Calculated properties

In3PS3 in Pmn2_1 | r²SCAN+rVV10 | Vzz at the P nucleus: -1.09 ×10²¹ V/m² | P quadrupolar asymmetry parameter ηQ: 0.50
YTaN2 in R-3m | DFT (r2SCAN) | Vzz at the Y nucleus: -3.78 ×10²¹ V/m² | Y quadrupolar asymmetry parameter ηQ: 0.00 | Vzz at the Ta nucleus: -2.74 ×10²¹ V/m² | Ta quadrupolar asymmetry parameter ηQ: 0.00 | abs(CQ) for Ta: 210 MHz | highest NQR transition frequency for Ta: 45.1 MHz
PbTlK2Cl6 in P2_1/c | r²SCAN+rVV10 | Vzz at the Pb nucleus: 2.11 ×10²¹ V/m² | Pb quadrupolar asymmetry parameter ηQ: 0.86
Ru2Er3Ge3 in Cmcm | DFT (r2SCAN) | Vzz at the Ru nucleus: -6.00 ×10²¹ V/m² | Ru quadrupolar asymmetry parameter ηQ: 0.54 | abs(CQ) for Ru: 66.8 MHz | highest NQR transition frequency for Ru: 19.0 MHz
GaPdHf2 in Amm2 | DFT (r2SCAN) | Vzz at the Pd nucleus: 10.9 ×10²¹ V/m² | Pd quadrupolar asymmetry parameter ηQ: 0.07 | abs(CQ) for Pd: 174 MHz | highest NQR transition frequency for Pd: 52.3 MHz | Vzz at the Ga nucleus: 7.83 ×10²¹ V/m² | Ga quadrupolar asymmetry parameter ηQ: 0.03
Ru5WHf2B2 in P4/mbm | DFT (r2SCAN) | Vzz at the Hf nucleus: 5.49 ×10²¹ V/m² | Hf quadrupolar asymmetry parameter ηQ: 0.72 | abs(CQ) for Hf: 447 MHz | highest NQR transition frequency for Hf: 90.6 MHz | Vzz at the W nucleus: -2.89 ×10²¹ V/m² | W quadrupolar asymmetry parameter ηQ: 0.00
WMnP2 in P63/mmc | DFT (r2SCAN) | Vzz at the P nucleus: 0.06 ×10²¹ V/m² | P quadrupolar asymmetry parameter ηQ: 0.00
GaCu3Y3 in C2/m | DFT (r2SCAN) | Vzz at the Ga nucleus: 5.21 ×10²¹ V/m² | Ga quadrupolar asymmetry parameter ηQ: 0.36 | abs(CQ) for Ga: 21.6 MHz | highest NQR transition frequency for Ga: 11.0 MHz
Ga5V2 in P4/mbm | DFT (r2SCAN) | Vzz at the V nucleus: -2.92 ×10²¹ V/m² | V quadrupolar asymmetry parameter ηQ: 0.69 | abs(CQ) for V: 3.67 MHz | highest NQR transition frequency for V: 0.746 MHz
AlPt2Y2 in Immm | DFT (r2SCAN) | Vzz at the Y nucleus: -4.87 ×10²¹ V/m² | Y quadrupolar asymmetry parameter ηQ: 0.67 | Vzz at the Al nucleus: 2.50 ×10²¹ V/m² | Al quadrupolar asymmetry parameter ηQ: 0.78 | abs(CQ) for Al: 8.87 MHz | highest NQR transition frequency for Al: 2.43 MHz
IrZrCaO6 in P-31c | DFT (r2SCAN) | Vzz at the Ca nucleus: -0.43 ×10²¹ V/m² | Ca quadrupolar asymmetry parameter ηQ: 0.22 | abs(CQ) for Ca: 0.420 MHz | highest NQR transition frequency for Ca: 0.090 MHz | Vzz at the Zr nucleus: 6.33 ×10²¹ V/m² | Zr quadrupolar asymmetry parameter ηQ: 0.02
AlCuLa in P2_1/c | DFT (r2SCAN) | Vzz at the La nucleus: 10.5 ×10²¹ V/m² | La quadrupolar asymmetry parameter ηQ: 0.25 | abs(CQ) for La: 52.1 MHz | highest NQR transition frequency for La: 11.1 MHz | Vzz at the Cu nucleus: 6.39 ×10²¹ V/m² | Cu quadrupolar asymmetry parameter ηQ: 0.03